With r2SCAN, we obtain for Ag3Au12Sb [P4/mmm] a nearest neighbours (Ag–Au) of 2.90 Å, a nearest neighbours (Au–Au) of 2.90 Å and a nearest neighbours (Au–Sb) of 2.93 Å.